Calculated properties

With r2SCAN+U, we obtain for monoclinic Pu(OH)<sub>2</sub>Br in P2<sub>1</sub>/m a conventional cell volume (Z = 2) of 162.4 Å³ and a volume per atom of 13.53 Å³.
Calculations on monoclinic ThGeF<sub>8</sub> in Pm with r2SCAN+rVV10 yield a cell volume V of 146.4 Å³ and a number of formula units Z of 1.
With DFT-r2SCAN, we obtain for Mn2Ni3Ga in C2/m a cell volume (12 atoms) of 145.7 Å³.
Calculations on rhombohedral ZnMn(CO<sub>3</sub>)<sub>2</sub> in R-3 with r2SCAN+U yield a cell volume V (hexagonal axes) of 294.9 Å³, a number of formula units Z of 3 and a volume per atom of 9.830 Å³.
Calculations on orthorhombic LiGe in Cmcm with rev-vdW-DF2 yield a volume of the conventional unit cell (8 atoms) of 136.6 Å³.
Calculations on BaHf₃O₈Sr in No. 8 with DFT-PBEsol yield a unit cell volume (Z = 2) of 403.2 Å³ and a volume per atom of 15.51 Å³.
With PET-OMat-S (machine-learned potential), we obtain for monoclinic LaGa<sub>3</sub> in C2/m a cell volume (Z = 4) of 352.0 Å³.
With MEAM (force field), we obtain for cubic CoNi<sub>7</sub> in Fm-3m a unit cell volume of 350.5 Å³ and a number of atoms in the cell of 32.
With DFT-PBEsol, we obtain for AlGaNAs in Pmm2 a unit cell volume of 192.1 Å³ and a number of atoms in the cell of 12.
Calculations on K2Ag2In in Immm with DFT-r2SCAN yield a unit cell volume (Z = 2) of 311.3 Å³.
With PET-OMat-S (machine-learned potential), we obtain for ilmenite-type ZnSnO<sub>3</sub> in R-3 a unit cell volume (hexagonal axes) of 357.8 Å³ and a number of atoms in the cell of 30.
Calculations on Hf3ZrS3Se5 in P3m1 with PBE+D3(BJ) yield a cell volume V of 278.7 Å³ and a number of formula units Z of 1.